{"compound": "SrCoTe2O6", "space_group": "P21, no. 4", "method": "PET-OMat, harmonic, on a structure that the potential relaxed and DFT didn't", "first phononic band gap edge ratio from a machine-learned interatomic potential (upper/lower, 1 when there is no gap)": 1.29, "vibrational zero-point energy calculated with a machine learning force field [meV/atom]": 53.5, "vibrational entropy at 298 K by a learned potential [J/(mol K)]": 259}
{"compound": "CaMg2Sb2", "space_group": "P-3m1, no. 164", "method": "PET-OMAD, quasi-harmonic to first order, at constant pressure (on a structure that the potential relaxed and DFT didn't)", "MLIP-predicted specific heat at constant pressure at 300 K [J/(mol K)]": 121.0}